According to SevenNet-0 (machine-learned potential), InCuPtHf [F-43m] has a volume of the conventional unit cell (16 atoms) of 277.8 Å³ and a volume per atom of 17.36 Å³.

At the HSE06+D3(BJ) level, InAsS3 [C2/m] shows a volume of the conventional unit cell of 428.9 Å³, a number of atoms in the cell of 20 and a volume per atom of 21.45 Å³.